Within r2SCAN+rVV10, Li2MgSnTe4 [Pmn21] is found to have a total magnetic moment of 0.00 μB per formula unit.

Rb3(SeO4)F [No. 215] was studied in r2SCAN, where its total magnetic moment equals 0.00 μB per formula unit.

Within r2SCAN+U, MnSnF4 [P-1] is found to have a total magnetic moment of 0.00 μB per formula unit.

Within r2SCAN, CaZnGa3 [No. 107] is found to have a total magnetic moment of 0.00 μB per formula unit.

Within HSE12s, NbNiSi2 [No. 129] (remark: other calculations of this phase find no net moment) is found to have a total magnetic moment of 0.95 μB per formula unit.

Within HSE06, CsRb2CeCl6 [No. 146] (remark: another spin order may be lower) is found to have a total magnetic moment of 1.0 μB per formula unit.

Within PBEsol, LuMnOTe2 [No. 12] (remark: another spin order may be lower) is found to have a total magnetic moment of 3.93 μB per formula unit.

BaAcH3 [P3m1] was studied in r2SCAN, where its total magnetic moment equals 0.00 μB per formula unit.

Bi3InTe6 [No. 156] was studied in r2SCAN+rVV10, where its total magnetic moment equals 0.00 μB per formula unit.

Cu2Ge2Te3 [No. 20] was studied in r2SCAN+rVV10, where its total magnetic moment equals 0.00 μB per formula unit.

TiNb2Mo [No. 71] was studied in r2SCAN, where its total magnetic moment equals 0.00 μB per formula unit.

Within r2SCAN, CrMn3Ga2C2 [No. 156] is found to have a total magnetic moment of 0.00 μB per formula unit.

Within r2SCAN, AmS [No. 225] is found to have a total magnetic moment of 6.95 μB per formula unit.

Ru2Co2Pt3Ge2Si2 [No. 156] was studied in MS2 (remark: another spin order may be lower), where its total magnetic moment equals 2.78 μB per formula unit.

NiSO4 [No. 63] was studied in r2SCAN+rVV10, where its total magnetic moment equals 0.00 μB per formula unit.

K3Tl7Cl10 [No. 8] was studied in r2SCAN+rVV10, where its total magnetic moment equals 0.00 μB per formula unit.

cubic PbF2 was studied in r2SCAN+rVV10, where its total magnetic moment equals 0.00 μB per formula unit.

Within PBE, Li2Ti2O5 [No. 37] is found to have a total magnetic moment of 0.00 μB per formula unit.

Within PBE, CrFeB2 [No. 109] (remark: other calculations of this phase find no net moment) is found to have a total magnetic moment of 1.93 μB per formula unit.

CrRuIr2 [No. 123] was studied in r2SCAN+SOC (remark: doubtful), where its total magnetic moment equals 0.96 μB per formula unit.

Within PBE, TaOs2Zn [No. 225] is found to have a total magnetic moment of 0.00 μB per formula unit.

CaIr2B2 [No. 70] was studied in r2SCAN, where its total magnetic moment equals 0.00 μB per formula unit.

Within r2SCAN, YAlO3 [No. 140] is found to have a total magnetic moment of 0.00 μB per formula unit.

K2BeS2 [No. 72] was studied in r2SCAN, where its total magnetic moment equals 0.00 μB per formula unit.

Within r2SCAN, Zr6FeSb2 [No. 189] is found to have a total magnetic moment of 0.00 μB per formula unit.

Within r2SCAN+rVV10, NbVP2S6 [C2] is found to have a total magnetic moment of 0.00 μB per formula unit.

Within r2SCAN+U+rVV10, SrO2 [I4/mmm] is found to have a total magnetic moment of 0.00 μB per formula unit.

Sc5Ti10N18 [C2/m] was studied in r2SCAN, where its total magnetic moment equals 0.00 μB per formula unit.

Pt3Ni5 [No. 123] was studied in PBEsol, where its total magnetic moment equals 4.19 μB per formula unit.

Within r2SCAN+rVV10, LaBi3O6 [No. 63] is found to have a total magnetic moment of 0.00 μB per formula unit.

Within r2SCAN, LiMn4AsSe3 [Cm] is found to have a total magnetic moment of 0.00 μB per formula unit.

Within r2SCAN, RuSi3 [No. 1] is found to have a total magnetic moment of 0.00 μB per formula unit.